Q: What does r2SCAN+rVV10 give for Cs$_{2}$OsCl$_{2}$F$_{4}$ (#69)?
A: The effective mass of electrons is 21.00 m_0.

Task: estimate the r2SCAN+rVV10 result for CsCl$_{3}$ (#166).
Answer: effective mass of electrons 1.20 m_0

Q: What does r2SCAN+rVV10 give for ZnBeTe$_{2}$ (#26)?
A: The effective mass of electrons is 0.33 m_0.

Task: estimate the r2SCAN result for MgCd$_{2}$Hg$_{2}$Se$_{5}$ (#20).
Answer: effective mass of electrons 0.07 m_0

Q: What does r2SCAN+U+rVV10 give for CsW$_{3}$Cl$_{9}$ (#147)?
A: The effective mass of electrons is 32.00 m_0.

Task: estimate the PBEsol result for MnNb$_{2}$O$_{6}$ (manganese(II) niobate) (#136).
Answer: effective mass of electrons 1.45 m_0

Task: estimate the r2SCAN+rVV10 result for LiBaP (#194).
Answer: effective mass of electrons 0.45 m_0

Task: estimate the r2SCAN+rVV10 result for Sr$_{2}$OTe (#129).
Answer: effective mass of electrons 0.37 m_0

Task: estimate the r2SCAN result for ZnAl4As4Te (R3m).
Answer: effective mass of electrons 0.35 m_0

Task: estimate the r2SCAN+rVV10 result for AcTeCl (#129).
Answer: effective mass of electrons 0.38 m_0

Task: estimate the LDA result for HgMg$_{3}$TeSe$_{3}$ (#38).
Answer: effective mass of electrons 0.11 m_0

Q: What does r2SCAN+rVV10 give for BaVF$_{6}$ (#166) (remark: doubtful)?
A: The effective mass of electrons is 7.69 m_0.

Q: What does r2SCAN+rVV10 give for zincblende magnesium telluride?
A: The effective mass of electrons is 0.29 m_0.

Task: estimate the HISS result for CdZn$_{3}$Se$_{3}$Te (#156).
Answer: effective mass of electrons 0.13 m_0

Task: estimate the r2SCAN+U result for BaSrVF$_{6}$ (#163).
Answer: effective mass of electrons 0.56 m_0

Q: What does r2SCAN give for InPF$_{6}$ (#166)?
A: The effective mass of electrons is 0.93 m_0.